crystal; case; method; remark; result
amorphous Hf2Si2O5N2; Ge on Si's site; HSE; "this method missed its lab check in oxides; a learned potential made the glass; only 3 of 6 sites gave a value"; standard deviation over sites of the vertical level above valence band (charge +1 to 0) 0.40 eV
amorphous germanium-oxygen (33.3 at.% Ge and 66.7 at.% O); interstitial Cl; HSE; "this method missed its lab check; a learned potential made the glass; only 2 of 6 sites gave a value"; "standard deviation over sites of the vertical level above valence band (charge +1 to 0) 0.00 eV; standard deviation over sites of the vertical level above valence band (charge 0 to +1) 0.03 eV"
amorphous aluminum-nitrogen (50 at.% Al and 50 at.% N); Te replacing Al; HSE; "this method missed its lab check in oxides; a learned potential made the glass; only 3 of 6 sites gave a value"; standard deviation over sites of the vertical level above valence band (charge +1 to +2) 0.35 eV
amorphous tin-oxygen (33.3 at.% Sn and 66.7 at.% O); Si replacing Sn; HSE; "this method missed its lab check; a learned potential made the glass; often inside a band"; standard deviation over sites of the vertical level above valence band (charge +1 to 0) 0.48 eV
amorphous aluminum-hafnium-oxygen (25 at.% Al, 12.5 at.% Hf and 62.5 at.% O); Ta replacing Hf; HSE; "this method missed its lab check; a learned potential made the glass"; "standard deviation over sites of the vertical level above valence band (charge +1 to 0) 0.25 eV; standard deviation over sites of the vertical level above valence band (charge 0 to +1) 0.12 eV; standard deviation over sites of the vertical level above valence band (charge -1 to 0) 0.53 eV"
amorphous titanium-oxygen (33.3 at.% Ti and 66.7 at.% O); interstitial Au; HSE; "this method missed its lab check; a learned potential made the glass; only 2 of 6 sites gave a value"; standard deviation over sites of the vertical level above valence band (charge -1 to 0) 0.13 eV
amorphous indium-gallium-zinc-oxygen (14.3 at.% In, 14.3 at.% Ga, 14.3 at.% Zn and 57.1 at.% O); As replacing In; HSE; "this method missed its lab check; a learned potential made the glass"; "standard deviation over sites of the vertical level above valence band (charge +1 to +2) 0.40 eV; standard deviation over sites of the vertical level above valence band (charge 0 to +1) 0.19 eV"
amorphous CaMgSi2O6; Ti on Mg's site; HSE; "this method missed its lab check; a learned potential made the glass; HSE06 spreads holes too much in silica"; "standard deviation over sites of the vertical level above valence band (charge +2 to +1) 0.23 eV; standard deviation over sites of the vertical level above valence band (charge +1 to +2) 0.32 eV; standard deviation over sites of the vertical level above valence band (charge 0 to +1) 0.33 eV; standard deviation over sites of the vertical level above valence band (charge -1 to 0) 0.40 eV"
amorphous La2Si2O7; Si vacancy; HSE; "this method missed its lab check; a learned potential made the glass"; "standard deviation over sites of the vertical level above valence band (charge -3 to -4) 0.35 eV; standard deviation over sites of the vertical level above valence band (charge -4 to -3) 0.17 eV"